Calculated properties

Q: What does PBEsol+D3(BJ) give for Li₂SrTiO₄ [I-42m, no. 121] (constrained to the Li₂BaTiO₄ lattice)?
A: The minimum optical phonon frequency ω_min at the Γ point (imaginary modes negative) is 137.4 1/cm, the average high-frequency dielectric constant is 3.621, the direction-averaged n(0) is 1.903 and the Δn (ne − no) is 0.016.

Q: What does r2SCAN+rVV10 give for cubic ZnS(110) on ZnSiO₃(100)?
A: The minimum interfacial distance is 1.96 angstrom.

Task: estimate the r2SCAN with HSE06 band edges result for substitutional carbon on the oxygen site (C(O)) in alpha-PbO2-type SnO₂ [Pbcn, no. 60] (remark: further charges may be stable).
Answer: zero-phonon line energy E_ZPL for capture of a hole by the defect with charge +2 1.64 eV, reorganisation energy λ for hole capture by a centre of charge +2 0.98 eV, average phonon energy ⟨ħω⟩ for hole trapping at a defect of charge +2 96 meV and lower bound on the Huang–Rhys factor S for hole capture in charge state +2 10.3

Q: What does DFT-HSE06 give for hcp Al?
A: The K0 is 79 GPa.
As measured, Al (Fm-3m) has a bulk modulus of 77 GPa (polycrystal, rolled).

Q: What does r2SCAN+U give for K₄CeHo₃O₈ [R-3m, no. 166]?
A: The total magnetic moment without the Ho 4f contribution is 1 μB per formula unit and the magnetic polarization J without the 4f moments of holmium is 0.045 T.

Task: estimate the DFT-r2SCAN result for Sr₂Mg₃Ag₂ [C2/m, no. 12].
Answer: Fermi-level DOS projected onto Sr 4d orbitals (per eV per Sr atom) 0.71 and Fermi-level DOS projected onto Ag 4d orbitals (per eV per Ag atom) 0.025

Q: What does DFT-PBEsol give for BaRh₂Sb [R-3m, no. 166]?
A: The room-temperature resistivity is 28.1 μΩ cm.

Q: What does DFT-r2SCAN give for Ba₄Mg₃Au₂ [C2/m, no. 12]?
A: The average volume per atom is 36.1 Å3/atom.

Q: What does DFT-r2SCAN give for Ta₂O₅ [Cm, no. 8] (remark: signs depend on the cell's orientation)?
A: The electro-optic coefficient r33 is -1.83 pm/V, the electro-optic coefficient r11 is -1.69 pm/V, the electro-optic coefficient r51 is -1.45 pm/V, the electro-optic coefficient r62 is 1.17 pm/V, the electro-optic coefficient r13 is -0.99 pm/V and the electro-optic coefficient r21 is -0.92 pm/V.

Task: estimate the DFT-HSE06 result for Ba₂GeAs₂ [P2₁/c, no. 14].
Answer: calculated bandgap 0.06 eV

Task: estimate the DFT-r2SCAN result for PbTeO3 [P21/c].
Answer: mass per unit volume 6.989 g cm⁻³, a-axis lattice constant 6.886 angstrom, lattice constant b 7.546 angstrom, lattice parameter c 8.399 angstrom, conventional unit-cell parameter β 123.5 ° and average Pb-site bond length (7 nearest neighbors) 2.702 angstrom
In the lab, PbTeO3 (cubic) shows a density of 7.39 g/cm³ (directly measured density).

Task: estimate the r2SCAN with HSE06 band edges result for substitutional nickel on the scandium site (Ni(Sc)) in Y₃ScO₆ [Ia-3, no. 206] (at the chemical potential limit most favorable to the defect).
Answer: defect formation enthalpy with the Fermi energy at midgap 0.90 eV

Task: estimate the r2SCAN+rVV10 result for C₁₂H₁₀Cl₂N₂O₂ [P-1, no. 2].
Answer: nearest-neighbour bond length d(C–H) 1.08 angstrom, nearest-neighbour bond length d(C–O) 1.23 angstrom, nearest-neighbour bond length d(C–N) 1.33 angstrom, NN C–C separation 1.39 angstrom and nearest-neighbour bond length d(C–Cl) 1.73 angstrom

Q: What does DFT-HSE06 give for LiGaGeSe4 [I-4]?
A: The calculated bandgap is 2.87 eV.

Q: What does r2SCAN with HSE06's shift give for amorphous Si₀.₆₈Al₀.₂Y₀.₁₂O₁.₈₄ (remark: a learned potential made the glass)?
A: The calculated Eg (Tauc) is 6.688 eV and the n (λ = 633 nm) is 1.563.

Task: estimate the DFT-HSE06 result for Hf2Cu2GaSiAs2 [P-4m2].
Answer: calculated bandgap 0.00 eV

Q: What does DFT-r2SCAN give for HfZrCTe [R3m, no. 160]?
A: The nearest-neighbour bond length d(Hf–C) is 2.30 angstrom, the nearest-neighbour bond length d(Zr–C) is 2.42 angstrom and the nearest-neighbour bond length d(Zr–Te) is 2.95 angstrom.

Task: estimate the DFT-PBEsol result for TaNb₂WP₄ [Pmm2, no. 25].
Answer: density of states N(E) averaged over approximately EF ± 0.2 eV 0.403 states/eV per atom, G_VRH 127.2 GPa, isotropic Young's modulus in the Voigt–Reuss–Hill (VRH) scheme 320.1 GPa, isotropic Poisson ratio (VRH) 0.258, longitudinal sound speed in the polycrystalline material 6.500 km/s and polycrystalline transverse sound velocity 3.711 km/s

Task: estimate the DFT-r2SCAN result for the (11-26) surface of Pb4Zr3GeO12 [R3m] (remark: perhaps lowered by a distortion).
Answer: E_surf 0.96 J/m2

Task: estimate the DFT-r2SCAN result for CaMg₃Cu₈ [R3m, no. 160].
Answer: E_form -0.12 eV per atom

Q: What does DFT-r2SCAN give for Li5S2Cl [P21/c]?
A: The electron effective mass along the b axis is 0.41 m_0, the electron effective mass me* at 2° to [10−1] is 0.45 m_0 and the electron effective mass me* at 23° to [101] is 0.72 m_0.

Task: estimate the DFT-r2SCAN result for HfTiTa₂B₄ [Pmm2, no. 25].
Answer: magnitude of e²qQ/h at the Ti site 11.2 MHz and maximum titanium nuclear quadrupole resonance (NQR) frequency 2.39 MHz

Q: What does DFT-r2SCAN give for the (100) surface of LaOSe [Cmce] (remark: may be polar)?
A: The E_surf is 1.54 J/m2.

Q: What does DFT-r2SCAN give for RhPdSn [Pnma, no. 62]?
A: The N(EF) with SOC is 0.58 per eV per atom.

Task: estimate the DFT-HSE06 result for Ba₂Cd₂O₂TeSe [P3m1, no. 156].
Answer: calculated minimum vertical gap between the valence and conduction bands 1.77 eV, calculated E_gap with SO coupling 1.47 eV and calculated minimum direct band gap with spin-orbit coupling 1.47 eV

Task: estimate the HSE06+BSE result for BaZnS₂O₈ [R-3, no. 148].
Answer: electron–hole binding energy of the lowest direct excitonic state 1.101 eV and 589 nm refractive index with excitonic contributions included 1.757

Q: What does DFT-r2SCAN give for Ca₁₀Sn₆F [I-42m, no. 121] (remark: metallic, and in good metals electrons carry most of the heat)?
A: The K/μ is 1.53, the longitudinal sound velocity vL is 4.38 km/s, the transverse sound velocity is 2.59 km/s, the average elastic wave velocity vm is 2.87 km/s, the θD is 276 K and the minimum lattice thermal conductivity is 0.56 W/(m·K).

Q: What does r2SCAN+rVV10 give for Cs₂Rb₄BiSb [P-6m2, no. 187]?
A: The electron effective mass in the ab plane is 0.20 m_0 and the me* along c is 0.10 m_0.

Task: estimate the r2SCAN with HSE06 band edges result for Si on Al's site in Al2AsP [P-4m2] (in the growth that favours it most).
Answer: defect formation enthalpy with the Fermi energy at midgap 0.06 eV

Task: estimate the DFT-r2SCAN result for Ca₂TiSn₂O₈ [C2/m, no. 12].
Answer: phonon cutoff frequency 689 1/cm, highest zone-centre LO frequency 689 1/cm, phonon band centre 353 1/cm, TD derived from the average phonon frequency 676 K, largest phonon band gap 0 1/cm and ZPVE 65.6 meV/atom

Q: What does r2SCAN+rVV10 give for Tl₃Mg₂UTe₆ [C2/m, no. 12]?
A: The electric field gradient (EFG) Vzz at magnesium nuclei is -0.083 ×10²¹ V/m², the quadrupole asymmetry parameter for magnesium is 0.53, the magnitude of e²qQ/h at the Mg site is 0.397 MHz and the maximum magnesium nuclear quadrupole resonance (NQR) frequency is 0.113 MHz.

Task: estimate the r2SCAN+rVV10 result for DyCl₃(010) on CuInSe₂(110).
Answer: work of separation 0.179 J/m2, minimum interfacial distance 3.44 angstrom and potential step due to the interface dipole -0.192 eV